Computed values

Within HSE06 + spin-orbit coupling, ZnIr2Se4 in Fd-3m is found to have a thermopower of the undoped material at 900 K assuming DOS-proportional scattering of -863 uV/K. Within r2SCAN + spin-orbit coupling, La4O4Se2S in Amm2 is found to have a thermopower of the undoped material at 900 K assuming DOS-proportional scattering of -924 uV/K. Within r2SCAN + spin-orbit coupling, S3SnTi in Pnma, no. 62 (remark: The undoped crystal's own electrons and holes change the coefficient by 10 μV/K or more up to 10¹⁹ per cm³ at 600 K and up to 10²⁰ at 900 K, and the second set's often at heavier doping and lower temperature too. Those values hang on the gap, and on giving electrons and holes the same relaxation time. r2SCAN usually makes a gap too narrow. HSE06 gives these bands a gap of 0.82 eV) is found to have a thermopower of the undoped material at 300 K assuming DOS-proportional scattering of 548 uV/K, a thermopower of the undoped material at 600 K assuming DOS-proportional scattering of 287 uV/K and a thermopower of the undoped material at 900 K assuming DOS-proportional scattering of 198 uV/K. GeAs2Te4 in R-3m was studied in r2SCAN + spin-orbit coupling (remark: The undoped crystal's own electrons and holes change the coefficient by 10 μV/K or more up to 10¹⁸ per cm³ at 300 K, up to 10¹⁹ at 600 K and up to 10²⁰ at 900 K, and the second set's often at heavier doping and lower temperature too. Those values, of which some even have their sign reversed, hang on the gap, and on giving electrons and holes the same relaxation time. r2SCAN usually makes a gap too narrow. HSE06 gives these bands a gap of 0.31 eV), where its thermopower of the undoped material at 300 K assuming DOS-proportional scattering equals -65 uV/K. PbZrS3 in Pnma was studied in r2SCAN + spin-orbit coupling, where its thermopower of the undoped material at 900 K assuming DOS-proportional scattering equals -57 uV/K. O5Pr2S2Ti2 in I4/mmm, no. 139 was studied in r2SCAN + spin-orbit coupling (remark: The undoped crystal's own electrons and holes change the coefficient by 10 μV/K or more up to 10¹⁸ per cm³ at 900 K, and the second set's often at heavier doping and lower temperature too. Those values hang on the gap, and on giving electrons and holes the same relaxation time. r2SCAN usually makes a gap too narrow. In the DFT code and without spin-orbit coupling, HSE06 gives these bands a gap of 2.05 eV), where its thermopower of the undoped material at 600 K assuming DOS-proportional scattering equals 358 uV/K and its thermopower of the undoped material at 900 K assuming DOS-proportional scattering equals 82 uV/K. KSb2 in C2/m, no. 12 was studied in r2SCAN + spin-orbit coupling (remark: The undoped crystal's own electrons and holes change the coefficient by 10 μV/K or more up to 10¹⁹ per cm³ at 600 K and up to 10²⁰ at 900 K, and the second set's often at heavier doping and lower temperature too. Those values, of which some even have their sign reversed, hang on the gap, and on giving electrons and holes the same relaxation time. r2SCAN usually makes a gap too narrow. HSE06 gives these bands a gap of 0.64 eV), where its thermopower of the undoped material at 300 K assuming DOS-proportional scattering equals -748 uV/K, its thermopower of the undoped material at 600 K assuming DOS-proportional scattering equals -374 uV/K and its thermopower of the undoped material at 900 K assuming DOS-proportional scattering equals -249 uV/K. Within HSE06 + spin-orbit coupling, BeMgP4Sn2 in I-4, no. 82 is found to have a thermopower of the undoped material at 900 K assuming DOS-proportional scattering of -352 uV/K. Within HSE06 + spin-orbit coupling, Ag9BS6 in P1, no. 1 is found to have a thermopower of the undoped material at 900 K assuming DOS-proportional scattering of -622 uV/K. Within HSE06 + spin-orbit coupling, Cu2CdSiSe4 in I-42m is found to have a thermopower of the undoped material at 900 K assuming DOS-proportional scattering of -798 uV/K. Within HSE06 + spin-orbit coupling, Cu3VO4 in I-42m is found to have a thermopower of the undoped material at 900 K assuming DOS-proportional scattering of -947 uV/K. Within HSE06 + spin-orbit coupling, LaMg3Sb3 in R-3, no. 148 is found to have a thermopower of the undoped material at 600 K assuming DOS-proportional scattering of 749 uV/K and a thermopower of the undoped material at 900 K assuming DOS-proportional scattering of 486 uV/K. Within r2SCAN + spin-orbit coupling, BaSr2CaSb2O in I4mm (remark: The undoped crystal's own electrons and holes change the coefficient by 10 μV/K or more up to 10¹⁸ per cm³ at 900 K, and the second set's often at heavier doping and lower temperature too. Those values hang on the gap, and on giving electrons and holes the same relaxation time. r2SCAN usually makes a gap too narrow. HSE06 gives these bands a gap of 1.27 eV) is found to have a thermopower of the undoped material at 600 K assuming DOS-proportional scattering of -584 uV/K and a thermopower of the undoped material at 900 K assuming DOS-proportional scattering of -426 uV/K. cubic antiperovskite BrORb3 was studied in r2SCAN + spin-orbit coupling (remark: The undoped crystal's own electrons and holes change the coefficient by 10 μV/K or more up to 10¹⁸ per cm³ at 600 K and up to 10¹⁹ at 900 K, and the second set's often at heavier doping and lower temperature too. Those values, of which some even have their sign reversed, hang on the gap, and on giving electrons and holes the same relaxation time. r2SCAN usually makes a gap too narrow. HSE06 gives these bands a gap of 1.61 eV), where its thermopower of the undoped material at 600 K assuming DOS-proportional scattering equals -676 uV/K and its thermopower of the undoped material at 900 K assuming DOS-proportional scattering equals -444 uV/K. BaCaGe in Pnma, no. 62 was studied in HSE06 + spin-orbit coupling, where its thermopower of the undoped material at 600 K assuming DOS-proportional scattering equals -566 uV/K and its thermopower of the undoped material at 900 K assuming DOS-proportional scattering equals -376 uV/K. C20H12FeN8Pd in P-1, no. 2 was studied in r2SCAN + spin-orbit coupling, where its thermopower of the undoped material at 900 K assuming DOS-proportional scattering equals 829 uV/K.